According to GGA-PBEsol, Ru4Ti4C3N (space group I4mm, no. 107) has an elastic constant C33 of 520.7 GPa, an elastic constant C44 of 164.7 GPa, a Poisson's ratio (Hill average) of 0.245, a longitudinal speed of sound in a polycrystal of 7.954 km/s, a transverse speed of sound in a polycrystal of 4.622 km/s and an elastic Debye temperature of 683.2 K.

In experiments on SiC (4H, P63mc), the defect level below the conduction band is 0.18 eV (for Cr, donor) and the defect level below the conduction band is 0.15 eV (for Cr, donor). At the DD-RSH-CAM level, substitutional Cr on the C site in 4H-silicon carbide (site 2a at 0 0 0.19) (remark: further charges may be stable) shows a transition level above valence band (+1/0) of 2.60 eV and a transition level below conduction band (+1/0) of 0.76 eV.

According to r²SCAN, CoRbC4O4 (space group C2/c, no. 15) has an electron effective mass of 12.00 m_e.

At the r2SCAN with HSE06 band edges level, a Bi3Ta gate electrode on a-Al2O3 (remark: a learned potential made the glass; doubtful) shows a hole barrier of 3.871 eV.

According to r²SCAN, SnPdHf (space group P6_3mc, no. 186) has an absorption of a small sphere in water (400 to 700 nm) of 10 μm²/μm³ and an absorption of a small sphere in water (700 to 1350 nm) of 3.4 μm²/μm³.

At the PET-OMat-S (machine-learned potential) level, In2AgMnTe4 (space group I-42m, no. 121) shows an elastic constant C44 of 14.18 GPa, a Poisson's ratio (Hill average) of 0.370, a longitudinal speed of sound in a polycrystal of 2.863 km/s, a transverse speed of sound in a polycrystal of 1.300 km/s and an elastic Debye temperature of 133.1 K.

According to r²SCAN, Ti2ZrGe (space group Cmcm, no. 63) has a formation energy of -0.5 eV/atom.

According to r2SCAN, with a whole hole, Y4N2Te3 (space group C2/m, no. 12) (element: N, hole: whole) has a first inflection of the N K edge with a whole hole of 396.9 eV, a first peak of the N K edge with a whole hole of 398.8 eV, a cross-section at the first peak of the N K edge with a whole hole of 1.470 Mb and a tallest peak of the N K edge with a whole hole of 398.8 eV.